{"formula": "In2GeS", "sg": "Pmn21, #31", "xc": "AM05", "remark": "doubtful: it includes the strain energy of another functional's geometry", "energy relative to the I-42d order [meV/atom]": 36.09}